Calculated properties

[the Bethe-Salpeter equation for an X-ray absorption spectrum (on r2SCAN's bands)] Ba4Nd4Zn3PtO15 in P63mc (remark: at one of O's 4 sites): cross-section at the first peak of the O K edge by the Bethe-Salpeter equation = 1.54 Mb